DFT results

At the r2SCAN meta-GGA level, O₅SiSnSr (C2/c) shows an effective mass of holes at 15° to the a-axis of 1.1 m_0, a m* of holes at 15° from the normal to (001) of 3.8 m_0 and a hole effective mass along b of 27 m_0. According to r2SCAN meta-GGA, ordered Ba₀.₅Sr₀.₅PdP (P-3m1) has a lightness in the CIE L*a*b* color space of 70, a CIE a* of 12, a color parameter b* of -4 and a chroma in the CIE L*a*b* colour space of 12. At the r2SCAN meta-GGA level, Ga₃Ge₂O₁₄SbSr₃ (P321) shows an absolute value of eQV_zz/h at the gallium nucleus of 26.6 MHz, a max. NQR freq. (Ga) of 13.3 MHz, a Ge-site Vzz of -6.53 ×10²¹ V/m², an EFG asymmetry (Ge) of 0.00, an absolute value of eQV_zz/h at the germanium nucleus of 30.9 MHz and a max. NQR freq. (Ge) of 5.16 MHz. At the r2SCAN with HSE06 band edges level, a Sb dopant on a Te site (SbTe) in MgO₄Te (P2/c) (remark: further charges may be stable) shows a PL band width W(300 K) for electron capture by the 0 state of 0.66 eV. According to HSE06 hybrid DFT, Heusler FeCo2In (Fm-3m) has a min. optical phonon freq. at Γ (imag. as negative) of 178.8 cm⁻¹. Experiment gives AlCuO2 (R-3m) a thermal conductivity of 3.5 W/(m K) (delafossite, 298 K, bulk material). At the Boltzmann equation in PET-MAD, on a structure that the potential relaxed and DFT didn't level, delafossite AlCuO₂ (R-3m) (temperature: 300, grain: 20) shows a mean LTC at 300 K (phonon Boltzmann equation, machine-learned force field) of 61.91 W/m·K, a largest principal value of the lattice thermal conductivity tensor at 300 K (machine learning interatomic potential, phonon BTE) of 81.72 W/m·K, a LTC in the most thermally resistive direction at 300 K from the phonon Boltzmann equation with MLIP force constants of 52.00 W/m·K, a lattice thermal conductivity anisotropy ratio κ_max/κ_min at 300 K (BTE, machine-learned potential) of 1.57, an average isotopically pure lattice thermal conductivity at 300 K (BTE, machine-learning potential) of 63.15 W/m·K and an average fractional linewidth Γ/ω at T = 300 K from the phonon BTE with an ML potential of 1.03 %. According to r2SCAN meta-GGA, Mg₂Rh₄SnY (R-3m) has an imaginary part of the interband dielectric function at 0.5 eV of 35, an imaginary part of the interband dielectric function at 0.75 eV of 44, an imaginary part of the interband dielectric function at 1 eV of 44, an imaginary part of the interband dielectric function at 1.25 eV of 30, an imaginary part of the interband dielectric function at 1.5 eV of 23 and an imaginary part of the interband dielectric function at 2 eV of 16. According to r2SCAN+rVV10, C18H30O2 (P-1) has a 2p orbital population per C atom (occupied states) of 2.9, an occupied C 2p band centre relative to the VBM of -5.22 eV, a 1s orbital population per H atom (occupied states) of 0.7, an occupied H 1s band centre relative to the VBM of -5.41 eV, a 2p orbital population per O atom (occupied states) of 4.2 and an occupied O 2p band centre relative to the VBM of -5.04 eV. At the r2SCAN meta-GGA level, FeZn2 (I4/mmm) shows a site magnetic moment (max.) of 2.80 μB, a volume magnetization μ0M of 0.77 T, an absolute value of the spin polarization at EF of 33 % and an E(lowest non-FM order) − E(FM) of 22 meV per magnetic atom. At the r2SCAN+U shifted to the HSE06 gap level, Mn₃NiO₁₂Y₄ (P-1) shows a refractive index for 589 nm light polarised at an angle of 37° to the b-axis of 2.55, a 589 nm refractive index along an indicatrix axis inclined at 39° to a of 2.68 and a n (λ = 589 nm, E at 12° to c) of 3.06. At the HSE06 hybrid DFT level, B₄InScZr₂ (Cmmm) shows a cell volume per atom of 14.7 Å³/atom. At the MACE-MPA-0 (machine-learned potential) level, NiRu (P4/nmm) shows a cell volume per atom of 12.6 Å³/atom.